DFT results

Au(111) (Fm-3m)/MgCN2(01-12) (R-3m) stack; r2SCAN+rVV10 with HSE06 band edges (remark: this method failed a lab check: a barrier's change between two metals on one substrate); electron injection barrier 3.33 eV; hole injection barrier 1.69 eV
rhombohedral Sr4RhO6 (R-3c); r²SCAN; zz component of the Rh electric-field-gradient tensor in its principal axis system -16.4 ×10²¹ V/m²; Rh quadrupolar asymmetry parameter η_Q 0.36; zz component of the O electric-field-gradient tensor in its principal axis system 9.83 ×10²¹ V/m²; O quadrupolar asymmetry parameter η_Q 0.16; magnitude of the O quadrupole coupling constant 6.08 MHz; position of the highest-frequency peak in the oxygen NQR spectrum 1.82 MHz
cubic Zn8TeSe7 (F-43m), Al dopant on a Zn site (Al_Zn), 16e Wyckoff site, (x, y, z) = (0.13, 0.13, 0.13); r2SCAN with HSE06 band edges (remark: further charges may be stable); (+1/0) level relative to the valence band maximum 2.10 eV; (+1/0) level's depth below the conduction band minimum 0.02 eV
tetragonal LaCoGe3 (I4mm); HSE06+D3; formation enthalpy -0.62 eV atom⁻¹
triclinic Li3Zn2Be2Al3S10 (P1); DD-r2SCANH with spin-orbit coupling; E_g^dir − E_g (DD-r2SCANH) 0.00 eV
TiSnGeO6 (P-31c); r²SCAN; valence-band hole effective mass within the ab plane 10 m_0; hole mass parallel to the c-axis 0.93 m_0
monoclinic CaCuGe2O6 (C2/c); r²SCAN; electron band mass 6.20 m_0
hexagonal LuCo6Ge6 (P6/mmm); r²SCAN; zz component of the Lu electric-field-gradient tensor in its principal axis system -7.28 ×10²¹ V/m²; Lu quadrupolar asymmetry parameter η_Q 0.00; magnitude of the Lu quadrupole coupling constant 614 MHz; position of the highest-frequency peak in the lutetium NQR spectrum 132 MHz; zz component of the Co electric-field-gradient tensor in its principal axis system -1.99 ×10²¹ V/m²; Co quadrupolar asymmetry parameter η_Q 0.38